Computed values

Within r²SCAN+rVV10, ordered Mg0.125Cd0.875Te (space group F-43m, cubic) is found to have a vibrational entropy S_vib at T = 50 K of 20.6 J/(mol K), a vibrational entropy S_vib at T = 100 K of 43.4 J/(mol K), a vibrational entropy S_vib at T = 200 K of 73.8 J/(mol K), a vibrational entropy S_vib at T = 298 K of 92.8 J/(mol K), a vibrational entropy S_vib at T = 600 K of 127.2 J/(mol K) and a vibrational entropy S_vib at T = 1000 K of 152.6 J/(mol K).
Pd3In with Ni substituted for 5 of the 18 Pd atoms and Pb for 2 of the 6 In atoms was studied in r2SCAN meta-GGA (remark: it fails the test of stability), where its relative volume change upon formation from the pure elements equals -10.60 %, its enthalpy of formation from the elements equals -0.2834 eV/atom and its energy above competing phases equals 0.0978 eV/atom.
In2 Mg6 Rh1 (space group P-62m, hexagonal) was studied in r2SCAN meta-GGA, where its E above hull equals 3 meV per atom, its cohesive energy equals 2.53 eV atom⁻¹, its DOS at EF equals 0.29 per eV per atom, its bare Sommerfeld coefficient equals 6.21 mJ/(mol K²) and its theoretical density equals 4.27 g/cc.
ZrAl2Si (space group Cmcm) was studied in r2SCAN meta-GGA, where its E above hull equals 70 meV per atom, its cohesive energy equals 4.83 eV atom⁻¹, its DOS at EF equals 0.27 per eV per atom, its bare Sommerfeld coefficient equals 2.56 mJ/(mol K²) and its theoretical density equals 4.32 g/cc.
alpha-NaFeO2-type KCeS2 was studied in r²SCAN+rVV10, where its isochoric molar heat capacity at 50 K equals 29.2 J/(mol K), its isochoric molar heat capacity at 100 K equals 64.8 J/(mol K), its isochoric molar heat capacity at 200 K equals 88.4 J/(mol K), its isochoric molar heat capacity at 298 K equals 94.4 J/(mol K), its isochoric molar heat capacity at 600 K equals 98.4 J/(mol K) and its isochoric molar heat capacity at 1000 K equals 99.2 J/(mol K).
CuSbTe2 (space group R-3m) was studied in r²SCAN+rVV10, where its E above hull equals 92 meV per atom, its cohesive energy equals 3.00 eV atom⁻¹, its DOS at EF equals 0.33 per eV per atom, its bare Sommerfeld coefficient equals 3.08 mJ/(mol K²), its theoretical density equals 7.27 g/cc and its formation enthalpy with spin-orbit coupling equals -0.005 eV atom⁻¹.
Within r2SCAN meta-GGA, Ga2 La5 Te1 (space group I4/mcm, tetragonal) is found to have an E above hull of 36 meV per atom, a cohesive energy of 4.26 eV atom⁻¹, a DOS at EF of 0.89 per eV per atom, a bare Sommerfeld coefficient of 16.80 mJ/(mol K²), a theoretical density of 6.41 g/cc and a formation enthalpy with spin-orbit coupling of -0.804 eV atom⁻¹.
Fe1 Ga5 Rh6 (space group Cmmm, orthorhombic) was studied in r2SCAN meta-GGA, where its E above hull equals 0.0 meV per atom, its cohesive energy equals 4.96 eV atom⁻¹, its DOS at EF equals 0.31 per eV per atom, its bare Sommerfeld coefficient equals 8.6 mJ/(mol K²) and its theoretical density equals 10.5 g/cc.
Hf2 Zr1 (space group Cmcm, orthorhombic) was studied in r2SCAN meta-GGA, where its E above hull equals 19 meV per atom, its cohesive energy equals 6.13 eV atom⁻¹, its DOS at EF equals 0.64 per eV per atom, its bare Sommerfeld coefficient equals 4.50 mJ/(mol K²), its theoretical density equals 10.91 g/cc and its formation enthalpy with spin-orbit coupling equals 0.002 eV atom⁻¹.
Within r2SCAN meta-GGA, La2 Mn1 Si1 (space group Amm2, orthorhombic) is found to have an E above hull of 27 meV per atom, a cohesive energy of 4.37 eV atom⁻¹, a DOS at EF of 0.76 per eV per atom, a bare Sommerfeld coefficient of 7.16 mJ/(mol K²) and a theoretical density of 5.45 g/cc.
Al1 Au3 La2 (space group Fmmm, orthorhombic) was studied in r2SCAN meta-GGA, where its E above hull equals 31 meV per atom, its cohesive energy equals 4.46 eV atom⁻¹, its DOS at EF equals 0.77 per eV per atom, its bare Sommerfeld coefficient equals 10.92 mJ/(mol K²), its theoretical density equals 10.27 g/cc and its formation enthalpy with spin-orbit coupling equals -0.870 eV atom⁻¹.
Within PBEsol+DMFT, Hf1 N1 Nb2 (space group P4/nmm, tetragonal) is found to have a γ of 7.212 mJ/(mol K²).
full-Heusler Sr2AuBi was studied in r2SCAN meta-GGA, where its lowest q = 0 optical phonon frequency ν_opt (minus sign if imaginary) equals 37.85 cm-1, its mean linear thermal expansivity at 300 K equals 22.77 ×10⁻⁶ K⁻¹, its mean Gruneisen parameter ⟨γ⟩ (300 K) equals 2.048, its Cp (300 K) equals 102.64 J/(mol K) and its S_298.15 equals 215.28 J/(mol K).
NbW (space group Fd-3m) was studied in GGA-PBEsol, where its lowest q = 0 optical phonon frequency ν_opt (minus sign if imaginary) equals 172.1 cm-1, its mean linear thermal expansivity at 300 K equals 5.373 ×10⁻⁶ K⁻¹, its mean Gruneisen parameter ⟨γ⟩ (300 K) equals 1.691, its Cp (300 K) equals 48.14 J/(mol K) and its S_298.15 equals 63.08 J/(mol K).
Ga1 Ti1 Zn1 Zr1 (space group F222, orthorhombic) was studied in PBEsol+DMFT, where its γ equals 8.880 mJ/(mol K²).
Bi1 Ga1 O3 (space group Pmc2_1, orthorhombic) was studied in r2SCAN meta-GGA, where its vibrational entropy S_vib at T = 50 K equals 12.0 J/(mol K), its vibrational entropy S_vib at T = 100 K equals 34.0 J/(mol K), its vibrational entropy S_vib at T = 200 K equals 78.5 J/(mol K), its vibrational entropy S_vib at T = 298 K equals 115.0 J/(mol K), its vibrational entropy S_vib at T = 600 K equals 191.5 J/(mol K) and its vibrational entropy S_vib at T = 1000 K equals 253.0 J/(mol K).